Calculated properties

NiYb2Ge [Amm2] / PBE / unit-cell volume (Z = 2): 177.0 Å³
Sr4Mg3Ag [P4/mmm] / PBEsol / unit-cell volume (8 atoms): 265.8 Å³
ZrW2TaSe6S2 [Pm] / r²SCAN+D3(BJ) / unit-cell volume: 256.2 Å³ / number of formula units Z: 1 / volume per atom: 21.35 Å³
ZrY2O5 [Pnma] / r2SCAN / unit-cell volume: 377.3 Å³ / number of atoms in the cell: 32
GaAl3Rh4Li8 [P-43m] / PBEsol / unit-cell volume: 211.7 Å³ / number of formula units Z: 1 / volume per atom: 13.23 Å³
PbFCl-type BaFI / PBE / unit-cell volume: 180.9 Å³ / number of atoms in the cell: 6
Cd4SeS3 [Pmn21] / r²SCAN+rVV10 / unit-cell volume: 413.4 Å³ / number of atoms in the cell: 16
SrCu2O2 [I41/amd] / PBEsol+U / unit-cell volume: 287.7 Å³ / number of atoms in the cell: 20 / volume per atom: 14.38 Å³
ScBS3 [P21] / r²SCANh / unit-cell volume (Z = 2): 203.2 Å³
Y2Te3 [Immm] / r2SCAN / unit-cell volume: 319.6 Å³ / number of atoms in the cell: 10
MoTiN2 [P63/mmc] / r2SCAN / unit-cell volume: 77.84 Å³ / number of formula units Z: 2 / volume per atom: 9.730 Å³
ZnHgSSe [R3m] / r2SCAN / unit-cell volume (hexagonal axes, 24 atoms): 583.2 Å³
VO [C2/m] / r²SCAN+U / unit-cell volume (20 atoms): 213.0 Å³ / volume per atom: 10.65 Å³
PdBi2O4 [P4/ncc] / r2SCAN / unit-cell volume: 445.5 Å³ / number of atoms in the cell: 28
ZnHgMg2Te4 [R3m] / PBE / unit-cell volume (hexagonal axes, 24 atoms): 810.9 Å³ / volume per atom: 33.79 Å³
Ru4FeMgSb2 [I41/amd] / r²SCAN+rVV10 / unit-cell volume: 474.9 Å³ / number of formula units Z: 4
K2O2 [P63/mmc] / r²SCAN+rVV10 / unit-cell volume: 136.3 Å³ / number of formula units Z: 2 / volume per atom: 17.04 Å³
HfTiB2 [Amm2] / rev-vdW-DF2 / unit-cell volume (8 atoms): 93.90 Å³ / volume per atom: 11.74 Å³
TiMoRe2 [Fm-3m] / r2SCAN / unit-cell volume (Z = 4): 241.0 Å³
AgCuYLa [F-43m] / r2SCAN / unit-cell volume (Z = 4): 390.1 Å³
CaCs4Br6 [R-3c] / r²SCAN+rVV10 / unit-cell volume (hexagonal axes): 2710 Å³ / number of formula units Z: 6 / volume per atom: 41.06 Å³
TaSnCu2Te5 [C2] / r²SCAN+rVV10 / unit-cell volume: 1134 Å³ / number of atoms in the cell: 36
YHSe [P-6m2] / HSE06 / unit-cell volume (3 atoms): 49.53 Å³
Cu2BeBS4 [I-42m] / r2SCAN / unit-cell volume (Z = 2): 239.8 Å³ / volume per atom: 14.99 Å³